First-principles data

We ran r2SCAN on the (30-32) SnIrHf surface [P-62m, #189] and found that its work function φ is 4.25 eV. We ran r2SCAN on Ti3O [P312, #149] and found that its mean on-site interatomic force constant (IFC) for Ti is 186 N/m and its mean on-site interatomic force constant (IFC) for O is 183 N/m. When LiCoAsO4 [Pnma] is calculated with r2SCAN+U shifted to the HSE06 gap, the long-wavelength refractive index is 1.81, the electronic contribution to the dielectric constant is 3.28, the RI at 589 nm is 1.84, the Δn(λ → ∞) is 0.052, the double refraction for 589 nm light is 0.052 and the Abbe number V_d is 42. We ran r2SCAN + spin-orbit coupling on Ba2Be2O7B2 [P-6c2, #188] and found that its VB spin splitting is 64 meV and its conduction-band spin splitting is 0.00 meV.